DFT results

At the DFT-PBEsol level, Ag₄B₃C (space group P6̄m2) shows a unit cell volume (Z = 1) of 99.41 Å³.

According to DFT-PBEsol, BAlAs2 (space group P3m1) has a volume of the unit cell (4 atoms) of 72.45 Å³.

At the DFT-PBEsol level, InBN2 (space group R3m) shows a volume of the conventional unit cell (hexagonal axes) of 125.0 Å³, a number of formula units Z of 3 and a volume per atom of 10.41 Å³.

According to r2SCAN+rVV10, TiZrN₂ (space group P6̄m2) has a unit-cell volume of 43.04 Å³ and a number of formula units Z of 1.

At the DFT-r2SCAN level, Cu₂Na₄PSb (space group Amm2) shows a unit cell volume of 350.5 Å³ and a number of formula units Z of 2.

According to DFT-PBE, Pb₂SbNbO₆ (space group Amm2) has a cell volume V of 379.4 Å³, a number of formula units Z of 2 and a volume per atom of 18.97 Å³.

At the DFT-r2SCAN level, ζ-Nb₄C₃ shows a volume of the conventional unit cell (hexagonal axes, Z = 3) of 262.5 Å³ and a volume per atom of 12.50 Å³.

According to r2SCAN+D3(BJ)-ATM, TaSnO₃ (space group C2) has a volume of the unit cell (Z = 4) of 330.6 Å³.